## CaNiRuB2 [I-4m2]
r2SCAN results
unit cell volume: 137.1 Å³
number of atoms in the cell: 10